First-principles data

Ni2Cu4Al (R3m), -2.4% biaxial strain in the (0001) plane
functional: HSE03
DOS near E_F (about ±0.2 eV): 0.305 states/eV per atom
maximum atom-resolved spin moment: 1.063 Bohr magnetons

PtZn2Al (P63/mmc)
functional: DFT (r2SCAN)
DOS near E_F (about ±0.2 eV): 0.211 states/eV per atom

WPt8(001) (I4/mmm), 3.9 Å film
functional: DFT (PBEsol)
DOS near E_F (about ±0.2 eV): 0.954 states/eV per atom

Zr4GaSiC2 (P-6m2), -1.2% biaxial strain in the (10-10) plane
functional: DFT (r2SCAN)
DOS near E_F (about ±0.2 eV): 0.340 states/eV per atom
strain energy: 4.571 meV/atom
mean in-plane stress (negative in compression): -3.744 GPa

PtRhCuAl3 (Pmm2), on the lattice of PtAgCuAl3
functional: hybrid DFT (HSE06)
DOS near E_F (about ±0.2 eV): 0.386 states/eV per atom

NbO (Pm-3m), +0.5% uniaxial strain along [111]
functional: N12
DOS near E_F (about ±0.2 eV): 0.378 states/eV per atom
strain energy: 0.303 meV/atom
uniaxial stress σ (positive in tension): 1.553 GPa

Sc3GaO (P63/mmc)
functional: HISS
DOS near E_F (about ±0.2 eV): 0.756 states/eV per atom

Heusler MnRh2Ge (Fm-3m)
functional: hybrid DFT (HSE06)
DOS near E_F (about ±0.2 eV): 0.246 states/eV per atom
spin polarisation near the Fermi level: 82.32 %
maximum atom-resolved spin moment: 4.183 Bohr magnetons

PtAgCu2 (P2/m)
functional: BLYP
DOS near E_F (about ±0.2 eV): 0.349 states/eV per atom
average Fermi velocity: 7.287 10⁵ m/s

Ta4Al5 (I4/mmm)
functional: LDA (VWN)
DOS near E_F (about ±0.2 eV): 0.376 states/eV per atom

Ba2FeTaO6 (P4/mmm), +1.6% biaxial strain in the (001) plane
functional: r2SCAN+SOC
remark: not the ground state
DOS near E_F (about ±0.2 eV): 0.129 states/eV per atom
maximum atom-resolved spin moment: 4.068 Bohr magnetons
maximum absolute m_orb over all atomic sites: 0.027 Bohr magnetons

Zn2CoSn (P63/mmc)
functional: DFT (PBEsol)
DOS near E_F (about ±0.2 eV): 0.357 states/eV per atom

Hf2V3Mo2 (R-3m)
functional: DFT (r2SCAN)
DOS near E_F (about ±0.2 eV): 1.306 states/eV per atom

Sr2Ti2Sb2OF2 (I4/mmm), +2% biaxial strain in the (001) plane
functional: LDA+SOC
DOS near E_F (about ±0.2 eV): 0.457 states/eV per atom

Ti2FeAuCo2Al2 (P-4m2)
functional: MS-B86bl
remark: not the ground state; doubtful
DOS near E_F (about ±0.2 eV): 0.345 states/eV per atom
spin polarisation near the Fermi level: 28.87 %
maximum atom-resolved spin moment: 1.444 Bohr magnetons

Mg3Ga(111) (Pm-3m), 12.5 Å film
functional: hybrid DFT (HSE06)
remark: doubtful
DOS near E_F (about ±0.2 eV): 0.336 states/eV per atom

Ti3VCN (Imm2)
functional: r2SCAN+SOC
DOS near E_F (about ±0.2 eV): 0.494 states/eV per atom

Pt3Ni2Au (P4/mmm), at 7.5 GPa
functional: AM05
DOS near E_F (about ±0.2 eV): 1.294 states/eV per atom
spin polarisation near the Fermi level: -31.88 %
maximum atom-resolved spin moment: 0.643 Bohr magnetons

Nb5Cr (Cmmm)
functional: hybrid DFT (HSE06)
DOS near E_F (about ±0.2 eV): 0.942 states/eV per atom

FeZnSn2O6 (R3)
functional: AM05+U
DOS near E_F (about ±0.2 eV): 0.477 states/eV per atom
spin polarisation near the Fermi level: -95.41 %
maximum atom-resolved spin moment: 3.912 Bohr magnetons

TiV3(001) (Cmcm), 10.5 Å film
functional: vdW-DF-cx
DOS near E_F (about ±0.2 eV): 1.627 states/eV per atom

NbW2S5Te (Cm), -1% biaxial strain in the (010) plane
functional: r2SCAN+D3(BJ)
DOS near E_F (about ±0.2 eV): 0.335 states/eV per atom
strain energy: 1.800 meV/atom
mean in-plane stress (negative in compression): -1.337 GPa

delafossite PdCoO2 (R-3m), +2% uniaxial strain along [0001]
functional: PBEsol+U
DOS near E_F (about ±0.2 eV): 0.139 states/eV per atom
strain energy: 6.405 meV/atom
uniaxial stress σ (positive in tension): 10.07 GPa

In3BN2As2 (Cm)
functional: DFT (PBEsol)
DOS near E_F (about ±0.2 eV): 0.128 states/eV per atom

Ta2Nb3C2N3 (P-6m2)
functional: hybrid DFT (HSE06)
DOS near E_F (about ±0.2 eV): 0.320 states/eV per atom

BaLuCu2Ge2 (P-3m1)
functional: DFT-LDA
DOS near E_F (about ±0.2 eV): 0.411 states/eV per atom

CrPd3 (I4/mmm), at 10 GPa
functional: TM
DOS near E_F (about ±0.2 eV): 1.094 states/eV per atom
spin polarisation near the Fermi level: 45.81 %
maximum atom-resolved spin moment: 2.689 Bohr magnetons

AuCu4NiSn2 (Amm2)
functional: EV93
DOS near E_F (about ±0.2 eV): 0.401 states/eV per atom

NbWV4 (F-43m), on the lattice of MnWV4
functional: AM05
DOS near E_F (about ±0.2 eV): 0.496 states/eV per atom

Ta2PtCu3 (R-3m)
functional: DFT (r2SCAN)
DOS near E_F (about ±0.2 eV): 0.964 states/eV per atom

ZrIrAuAl (F-43m)
functional: hybrid DFT (HSE06)
DOS near E_F (about ±0.2 eV): 0.458 states/eV per atom
average Fermi velocity: 5.842 10⁵ m/s

SrZn2InGa(010) (Imm2), 8.7 Å film
functional: r2SCAN+D4
DOS near E_F (about ±0.2 eV): 0.430 states/eV per atom